Computed values

Sr₂CoRuO₆ (#12), 99Ru Mössbauer effect by DFT (r2SCAN) → isomer shift at Ru nuclei with respect to a metallic Ru absorber 0.04 mm/s, nuclear quadrupole coupling constant of ruthenium 0.45 mm/s, principal EFG component Vzz at the Ru site 5.77 ×10²¹ V/m², Ru quadrupolar asymmetry parameter ηQ 0.29
Eu(NH₃)(BH₄)₂ (#62) by DFT (r2SCAN) → conduction-band density-of-states effective mass 1.5 m0, effective DOS Nc (T = 300 K) 4.7e+19 cm⁻³, energy difference from the first conduction band to the next with the same spin 0.15 eV, energy separation to the opposite-spin conduction band minimum 0.47 eV, valence band DOS mass 35 m0, hole effective density of states (Nv) at 300 K 5.2e+21 cm⁻³